- Ca3ZrO5 (space group P3): r²SCAN total magnetization 0.00 μB per formula unit
- Sr2TiTaO6 (space group I4/m): r2SCAN+D3 magnetic moment per formula unit 0.00 μB
- Al17Mo4S32 (space group P-42m): r²SCAN (remark: the magnetic order is undecided) magnetic moment per formula unit 1.00 μB
- Ge2N (space group P-3m1): r²SCAN net magnetic moment 0.00 μB per formula unit